Crystal	Symmetry	Theory	Net magnetic moment [μB/atom]
triclinic YB3O6	No. 1	r²SCAN	0.00